{"formula": "Ti-Nb-Mo compound TiNb4Mo3", "sg": "#123", "xc": "DFT-r2SCAN", "crystallographic density Dx [g/cm³]": 8.75, "energy relative to the most stable decomposition products [meV/atom]": 23, "cohesive energy (E_coh) [eV per atom]": 5.98, "density of states at the Fermi level [per eV per atom]": 1.02}
{"formula": "Y6C2S", "sg": "C2/m", "xc": "DFT-r2SCAN", "calculated band gap [eV]": 0.00}